Computed values

LDA run on cubic InN finished: unit cell volume (Z = 4) = 122.3 Å³
GGA-PBEsol run on Ta3W2Nb in Cmm2 finished: unit cell volume = 202.6 Å³, number of atoms in the cell = 12
PET-OMat-S+D3(BJ) (machine-learned potential) run on C₆H₁₄N₄O₄S₂ in P-1 finished: unit cell volume (30 atoms) = 300.6 Å³
GGA-PBEsol run on Sc₄InN₅ in C2/m finished: unit cell volume = 228.4 Å³, number of formula units Z = 2, volume per atom = 11.42 Å³
r²SCAN run on Hf₃ZrRh₂ in P4/mmm finished: unit cell volume = 113.5 Å³, number of formula units Z = 1
WC run on CdZnGa₄O₈ in F-43m finished: unit cell volume = 621.5 Å³, number of formula units Z = 4
PBE+U run on monoclinic KLuW₂O₈ finished: unit cell volume (Z = 4) = 641.8 Å³
r²SCAN run on In3Au4Zn in P4/mmm finished: unit cell volume = 153.3 Å³, number of formula units Z = 1